Computed values

Compound, Symmetry, Method, Result
TiNiCuAl, F-43m, hybrid DFT (HSE06), cell volume (16 atoms) 207.2 Å³
Nd2O2S, P-3m1, DFT-PBE, volume of the conventional unit cell 94.30 Å³; number of atoms in the cell 5
K3Sr2Ca2Bi3F20, Cmmm, DFT (r2SCAN), volume of the unit cell 937.2 Å³; number of formula units Z 2
MgInAlSe4, I-4, PET-MAD-S 1.6 (machine-learned potential), conventional cell volume (Z = 2) 383.8 Å³; volume per atom 27.41 Å³
Ge3Si2C3, Fmm2, DFT (LDA), volume of the unit cell 412.1 Å³; number of formula units Z 4
W4ReMo3Sn4, Amm2, PET-OMat-S (machine-learned potential), cell volume (24 atoms) 456.6 Å³; volume per atom 19.03 Å³
B2 InLa, -, DFT-PBEsol, unit-cell volume 59.08 Å³; number of atoms in the cell 2; volume per atom 29.54 Å³
K2Na2OI2, I4/mmm, DFT (r2SCAN), unit cell volume 432.5 Å³; number of atoms in the cell 14
Hf2ZrGeO8, I-4, DFT-PBEsol, unit-cell volume 258.5 Å³; number of atoms in the cell 24
Ga5As2Sb3, R3m, DFT-PBE, volume of the unit cell (hexagonal axes) 824.9 Å³; number of formula units Z 3
CoF3, Cmmm, r2SCAN+U, unit cell volume (8 atoms) 109.8 Å³
S, Pm-3m, DFT-PBEsol, conventional cell volume (1 atom) 16.34 Å³